First-principles data

Within phonons alone in r2SCAN, at 300 K, hexagonal Al1 Nb2 Zn3 (#194) (spin-orbit: if heavy) is found to have a phonon-limited electrical resistivity at 300 K of 23.61 μΩ cm and an electron mean free path λ (300 K) of 8.2 nm.